With PBEsol+SOC, we obtain for CsUAuS₃ [Cmcm, #63] a total magnetic moment per formula unit of 1.66 μB.

With DFT (PBE), we obtain for Ti₃O₂ [Cmmm, #65] a total magnetic moment per formula unit of 0.00 μB.

With r2SCAN meta-GGA, we obtain for Tc4N [P2/m] a total magnetic moment per formula unit of 0.00 μB.

Calculations on K₂Sr₂Hg [I4/mmm, #139] with r2SCAN meta-GGA yield a total magnetic moment per formula unit of 0.00 μB.

Calculations on TiNbO4 [P21/c] with DFT (PBE) (remark: other calculations of this phase find no net moment) yield a total magnetic moment per formula unit of 0.86 μB.

With r2SCAN meta-GGA, we obtain for Ta₅Cr₄Mn [P4/mmm, #123] a total magnetic moment per formula unit of 0.00 μB.

With r2SCAN meta-GGA, we obtain for Ca3O(CO4) [Cmcm] a total magnetic moment per formula unit of 0.00 μB.

Calculations on Y₂MnFe₃Ge₄ [C222, #21] with vdW-DF2 (remark: another spin order may be lower) yield a total magnetic moment per formula unit of 4.35 μB.

With PBE0, we obtain for La₄FeSb₂Se₁₀ [Pbcm, #57] (remark: in its own antiferromagnetic order) a total magnetic moment per formula unit of 0.00 μB.

Calculations on KCuS [Pnma, #62] with r2SCAN meta-GGA yield a total magnetic moment per formula unit of 0.00 μB.

With TASK, we obtain for Na₃Li₃Zn₂NiO₆ [P31m, #157] (remark: another spin order may be lower) a total magnetic moment per formula unit of 2.00 μB.

With r2SCAN+rVV10, we obtain for Fe₂O₂BrF [P2₁/m, #11] a total magnetic moment per formula unit of 0.00 μB.

With MS2, we obtain for IrPdO4 [Cmmm] (remark: another spin order may be lower) a total magnetic moment per formula unit of 1.19 μB.

Calculations on LaRuGe [P4/nmm, #129] with r2SCAN+rVV10 yield a total magnetic moment per formula unit of 0.00 μB.

Calculations on MoVS₂Se₂ [P6̄m2, #187] with rMS-RPBEl yield a total magnetic moment per formula unit of 0.94 μB.

With DFT-LDA, we obtain for Co₂B [I4/mcm, #140] (remark: doubtful) a total magnetic moment per formula unit of 1.40 μB.